Calculated properties

Task: estimate the r2SCAN+U result for MnTe6O13 (R-3) (absolute temperature 300 K).
Answer: median phonon MFP for thermal transport 27 nm, median group speed of heat-conducting phonon modes 2.2 km s⁻¹ and median heat-carrier lifetime 11 ps

Q: What does r2SCAN+U give for SrCo2Fe(PO4)3 (Imma) (absolute temperature 600 K)?
A: The median phonon MFP for thermal transport is 15 nm, the median group speed of heat-conducting phonon modes is 3.2 km s⁻¹ and the median heat-carrier lifetime is 3.4 ps.

Task: estimate the r2SCAN+rVV10 result for Mg2Cd3TeS4 (I-4m2) (absolute temperature 300 K).
Answer: median phonon MFP for thermal transport 22 nm, median group speed of heat-conducting phonon modes 1.9 km s⁻¹ and median heat-carrier lifetime 15 ps

Task: estimate the r²SCAN result for TbOCl (P4/nmm) (at 300 K).
Answer: median phonon MFP for thermal transport 11 nm, median group speed of heat-conducting phonon modes 2.5 km s⁻¹ and median heat-carrier lifetime 4.7 ps